Calculated properties

Ca1 La2 O6 Zr1 (space group R3), temp. 600 K | DFT-r2SCAN | lattice thermal conductivity: 2.5 W m⁻¹ K⁻¹ | isotope-pure lattice thermal conductivity (LTC): 2.5 W m⁻¹ K⁻¹ | κ_lat (grain size 100 nm): 1.8 W m⁻¹ K⁻¹ | lattice thermal diffusivity αL: 0.95 mm²/s | volumetric heat capacity at constant volume: 2.62 MJ/(m³ K) | anharmonic phonon line width in % of frequency (heat-capacity-weighted average): 6.9
Be1 Cr1 Cs1 Se3 (space group Cmcm), temp. 600 K | r²SCAN+rVV10 | lattice thermal conductivity along the a axis: 2.8 W m⁻¹ K⁻¹ | b-direction phonon thermal conductivity kph: 0.55 W m⁻¹ K⁻¹ | κL along c: 1.4 W m⁻¹ K⁻¹
Ce3FeInS7 (space group P63), at 300 K | DFT-r2SCAN | lattice thermal conductivity: 0.87 W m⁻¹ K⁻¹ | isotope-pure lattice thermal conductivity (LTC): 0.87 W m⁻¹ K⁻¹ | κ_lat (grain size 100 nm): 0.74 W m⁻¹ K⁻¹ | lattice thermal diffusivity αL: 0.52 mm²/s | volumetric heat capacity at constant volume: 1.67 MJ/(m³ K) | anharmonic phonon line width in % of frequency (heat-capacity-weighted average): 5.2
Hf2 N2 S1 (space group P6_3/mmc), temp. 600 K | DFT-r2SCAN | lattice thermal conductivity along the a axis: 10 W m⁻¹ K⁻¹ | b-direction phonon thermal conductivity kph: 10 W m⁻¹ K⁻¹ | κL along c: 5.2 W m⁻¹ K⁻¹